We ran DFT (LDA) on VAu (P4/mmm) (remark: not the ground state; doubtful) and found that its electronic density of states near the Fermi level (within about 0.2 eV) is 1.181 states/eV per atom and its Fermi velocity averaged over the Fermi surface is 3.614 10⁵ m/s.